Computed values

DFT-r2SCAN gives Li2MoO4 (lithium molybdate) (R-3, no. 148) a band gap pressure coefficient of -9.5 meV/GPa, a calculated slope of E_g versus the natural logarithm of volume of 0.45 eV, a calculated direct band gap deformation potential ∂E_g,dir/∂ln V of 0.46 eV and a bulk modulus (K) of 47.0 GPa.
DFT-r2SCAN predicts that RbCuCl3 (rubidium copper trichloride) (C2/c, no. 15) has a band gap pressure coefficient of -135 meV/GPa, a calculated slope of E_g versus the natural logarithm of volume of 2.06 eV, a calculated direct band gap deformation potential ∂E_g,dir/∂ln V of 1.91 eV, a fractional change in magnetic moment per fractional change in volume of 0.15 and a bulk modulus (K) of 15.3 GPa.
DFT-r2SCAN predicts that Ba(OH)2 (barium hydroxide) (P21/c, no. 14) has a band gap pressure coefficient of 106 meV/GPa, a calculated slope of E_g versus the natural logarithm of volume of -4.99 eV, a calculated direct band gap deformation potential ∂E_g,dir/∂ln V of -4.99 eV and a bulk modulus (K) of 47.2 GPa.
r2SCAN+U predicts that Ba3CoRu2O9 (Cmcm) has a band gap pressure coefficient of -17.1 meV/GPa, a calculated slope of E_g versus the natural logarithm of volume of 2.03 eV, a calculated direct band gap deformation potential ∂E_g,dir/∂ln V of 1.94 eV, a fractional change in magnetic moment per fractional change in volume of 0.23 and a bulk modulus (K) of 119 GPa.
DFT-r2SCAN gives Mg2SnS4 (P4122, no. 91) a band gap pressure coefficient of 9.1 meV/GPa, a calculated slope of E_g versus the natural logarithm of volume of -0.62 eV, a calculated direct band gap deformation potential ∂E_g,dir/∂ln V of -0.99 eV and a bulk modulus (K) of 68.5 GPa.
DFT-r2SCAN gives PbZrO4 (I41md) a band gap pressure coefficient of 44.2 meV/GPa, a calculated slope of E_g versus the natural logarithm of volume of -7.72 eV, a calculated direct band gap deformation potential ∂E_g,dir/∂ln V of -7.72 eV and a bulk modulus (K) of 175 GPa.
r2SCAN+U gives SrVSi2O7 (Cmcm) a band gap pressure coefficient of -3.7 meV/GPa, a calculated slope of E_g versus the natural logarithm of volume of 0.35 eV, a calculated direct band gap deformation potential ∂E_g,dir/∂ln V of 0.13 eV, a fractional change in magnetic moment per fractional change in volume of 0.27 and a bulk modulus (K) of 94.7 GPa.
r2SCAN+U predicts that Ba2MnO4 (I4/mmm, no. 139) has a band gap pressure coefficient of 20.8 meV/GPa, a calculated slope of E_g versus the natural logarithm of volume of -2.24 eV, a fractional change in magnetic moment per fractional change in volume of 0.40 and a bulk modulus (K) of 108 GPa.
r2SCAN+rVV10 predicts that Na2(NH3)2B12H12 (P-3m1) has a band gap pressure coefficient of 106 meV/GPa, a calculated slope of E_g versus the natural logarithm of volume of -1.79 eV, a calculated direct band gap deformation potential ∂E_g,dir/∂ln V of -2.22 eV and a bulk modulus (K) of 16.8 GPa.
r2SCAN+rVV10 gives C14H32Br6P2Se (P-1) a band gap pressure coefficient of 60.8 meV/GPa, a calculated slope of E_g versus the natural logarithm of volume of -0.83 eV, a calculated direct band gap deformation potential ∂E_g,dir/∂ln V of -0.88 eV and a bulk modulus (K) of 13.7 GPa.
r2SCAN+rVV10 predicts that Ag2Pb3Br8 (C2/m, no. 12) has a band gap pressure coefficient of -2.9 meV/GPa, a calculated slope of E_g versus the natural logarithm of volume of 0.07 eV, a calculated direct band gap deformation potential ∂E_g,dir/∂ln V of 0.41 eV and a bulk modulus (K) of 23.9 GPa.
DFT-r2SCAN gives BaGaIO6 (P312, no. 149) a band gap pressure coefficient of 41.1 meV/GPa, a calculated slope of E_g versus the natural logarithm of volume of -3.84 eV, a calculated direct band gap deformation potential ∂E_g,dir/∂ln V of -4.16 eV and a bulk modulus (K) of 93.5 GPa.
DFT-r2SCAN gives stannite copper cobalt germanium sulfide a band gap pressure coefficient of -16.3 meV/GPa, a calculated slope of E_g versus the natural logarithm of volume of 1.37 eV, a calculated direct band gap deformation potential ∂E_g,dir/∂ln V of -0.11 eV, a fractional change in magnetic moment per fractional change in volume of 0.24 and a bulk modulus (K) of 83.8 GPa.
r2SCAN+rVV10 predicts that Ba2SmInTe5 (Cmc21, no. 36) (remark: 4f levels left out) has a band gap pressure coefficient of -26.8 meV/GPa, a calculated slope of E_g versus the natural logarithm of volume of 0.86 eV, a calculated direct band gap deformation potential ∂E_g,dir/∂ln V of 0.86 eV and a bulk modulus (K) of 32.0 GPa.
DFT-r2SCAN gives FeGeSi30 (P1, no. 1) a band gap pressure coefficient of -2.9 meV/GPa, a calculated slope of E_g versus the natural logarithm of volume of 0.28 eV and a bulk modulus (K) of 96.0 GPa.
DFT-r2SCAN predicts that Pr2MgIrO6 (P21/c) (remark: 4f levels left out; 4f moments left out) has a band gap pressure coefficient of -7.1 meV/GPa, a calculated slope of E_g versus the natural logarithm of volume of 1.18 eV, a calculated direct band gap deformation potential ∂E_g,dir/∂ln V of 1.06 eV, a fractional change in magnetic moment per fractional change in volume of 0.09 and a bulk modulus (K) of 167 GPa.
DFT-r2SCAN gives CrRuP (Pnma, no. 62) a band gap pressure coefficient of 6.6 meV/GPa, a calculated slope of E_g versus the natural logarithm of volume of -1.23 eV, a calculated direct band gap deformation potential ∂E_g,dir/∂ln V of -0.70 eV, a fractional change in magnetic moment per fractional change in volume of 1.08 and a bulk modulus (K) of 186 GPa.
DFT-r2SCAN gives Rb2MoAs2O9 (P-1, no. 2) a band gap pressure coefficient of 0.7 meV/GPa, a calculated slope of E_g versus the natural logarithm of volume of -0.02 eV, a calculated direct band gap deformation potential ∂E_g,dir/∂ln V of -0.01 eV and a bulk modulus (K) of 24.8 GPa.
DFT-r2SCAN predicts that CsTi3O(PO4)(P2O7)2 (Cm, no. 8) has a band gap pressure coefficient of 59.0 meV/GPa, a calculated slope of E_g versus the natural logarithm of volume of -5.48 eV, a calculated direct band gap deformation potential ∂E_g,dir/∂ln V of -5.41 eV and a bulk modulus (K) of 92.9 GPa.
r2SCAN+rVV10 gives Tl2BeBr4 (P21/m, no. 11) a band gap pressure coefficient of -114 meV/GPa, a calculated slope of E_g versus the natural logarithm of volume of 2.09 eV, a calculated direct band gap deformation potential ∂E_g,dir/∂ln V of 1.96 eV and a bulk modulus (K) of 18.2 GPa.
r2SCAN+U predicts that CoInF5 (C2/c, no. 15) has a band gap pressure coefficient of 10.2 meV/GPa, a calculated slope of E_g versus the natural logarithm of volume of -1.00 eV, a calculated direct band gap deformation potential ∂E_g,dir/∂ln V of -0.98 eV, a fractional change in magnetic moment per fractional change in volume of 0.02 and a bulk modulus (K) of 97.7 GPa.
r2SCAN+rVV10 gives Cs3AuCl2 (Immm, no. 71) a band gap pressure coefficient of -73.3 meV/GPa, a calculated slope of E_g versus the natural logarithm of volume of 1.06 eV, a calculated direct band gap deformation potential ∂E_g,dir/∂ln V of 1.06 eV and a bulk modulus (K) of 14.5 GPa.
DFT-r2SCAN predicts that CsAlF4·2H2O (C2/c, no. 15) has a band gap pressure coefficient of 126 meV/GPa, a calculated slope of E_g versus the natural logarithm of volume of -3.96 eV, a calculated direct band gap deformation potential ∂E_g,dir/∂ln V of -4.44 eV and a bulk modulus (K) of 31.3 GPa.
r2SCAN+rVV10 predicts that C4H4Li2O6 (Cc) has a band gap pressure coefficient of -87.7 meV/GPa, a calculated slope of E_g versus the natural logarithm of volume of 2.56 eV, a calculated direct band gap deformation potential ∂E_g,dir/∂ln V of 1.72 eV and a bulk modulus (K) of 29.2 GPa.